DFT results

With r2SCAN+rVV10, we obtain for Sr2GaSiP in #11 a rate of change of the band gap with pressure of -42.0 meV/GPa, a calculated derivative of the band gap with respect to ln V of 1.70 eV, a calculated change in the smallest direct energy gap per unit volumetric strain of 2.24 eV and a bulk modulus (K) of 40.4 GPa. Calculations on C26H8F2N4S4 in P-1 with r2SCAN+rVV10 yield a rate of change of the band gap with pressure of 12.8 meV/GPa, a calculated derivative of the band gap with respect to ln V of -0.19 eV, a calculated change in the smallest direct energy gap per unit volumetric strain of -0.19 eV and a bulk modulus (K) of 14.7 GPa.